{"compound": "PtBi/ZnO(0001)", "method": "r2SCAN meta-GGA", "interfacial energy [J/m2]": 1.01}
{"compound": "ScGa2/6H-SiC(0001)", "method": "r2SCAN meta-GGA", "interfacial energy [J/m2]": 1.55}
{"compound": "Pt2Si on Ga2AsSb(110)", "method": "r2SCAN meta-GGA", "interfacial energy [J/m2]": 0.50}
{"compound": "Pt5Ga3 on c-BN(001)", "method": "r2SCAN meta-GGA", "interfacial energy [J/m2]": 3.78}
{"compound": "IrO2/InP(100)", "method": "r2SCAN meta-GGA", "interfacial energy [J/m2]": -2.10}
{"compound": "Pt2Ga3/ZnO(000-1)", "method": "r2SCAN meta-GGA", "interfacial energy [J/m2]": 1.00}
{"compound": "WSi2/Si(100), with segregated La", "method": "r2SCAN meta-GGA", "interfacial energy [J/m2]": 1.39}
{"compound": "IrSi/InAs(100)", "method": "r2SCAN meta-GGA", "interfacial energy [J/m2]": 1.01}
{"compound": "NbIr/Ge(100)", "method": "r2SCAN meta-GGA", "interfacial energy [J/m2]": 0.86}
{"compound": "NiSi2/CdSe(000-1)", "method": "r2SCAN meta-GGA", "interfacial energy [J/m2]": 0.95}
{"compound": "La3In/GaAs(110)", "method": "r2SCAN meta-GGA", "interfacial energy [J/m2]": -2.16}
{"compound": "Cu/ZnSe(001)", "method": "r2SCAN meta-GGA", "interfacial energy [J/m2]": 1.17}